First-principles data

PBEsol predicts that In3SbTe2 (space group C2/c) has a heat of formation of -0.22 eV/atom.